formula  space group  theory  result  experimental value
NaAg2Be4Al3O10  #166  DFT-HSE06  calculated smallest direct band-gap energy E_g,dir 4.26 eV  -
PtS2  #164  HSE06+D3  calculated smallest direct band-gap energy E_g,dir 1.42 eV; calculated E_gap with SO coupling 0.78 eV; density 8.42 g/cm³; formation energy with respect to competing phases -47 meV/atom  band gap = 0.95 eV (layer-type structure), density = 7.85 g/cm³ (hexagonal, 298 K)
Sr3ScTiO6  #167  r2SCANh  calculated smallest direct band-gap energy E_g,dir 1.69 eV; density 4.97 g/cm³  -
C10H11NO2S  P-1  DFT-HSE06  calculated smallest direct band-gap energy E_g,dir 4.57 eV; calculated E_gap with SO coupling 4.52 eV  -
BaCu2SnSeS3  #1  DFT-HSE06  calculated smallest direct band-gap energy E_g,dir 1.97 eV; calculated E_gap with SO coupling 1.96 eV; calculated direct gap E_g,dir with spin-orbit coupling included 1.96 eV  BaCu2SnSeS3 (P31): band gap = 1.8 eV
BaAl12O19  #186  DFT-HSE06  calculated smallest direct band-gap energy E_g,dir 6.72 eV  -
K2Se2O7  #15  DFT-HSE06  calculated smallest direct band-gap energy E_g,dir 5.42 eV; calculated E_gap with SO coupling 5.35 eV  -
Ca2LaBiO6  #14  DFT-HSE06  calculated smallest direct band-gap energy E_g,dir 3.94 eV; calculated E_gap with SO coupling 3.60 eV; calculated direct gap E_g,dir with spin-orbit coupling included 3.97 eV  -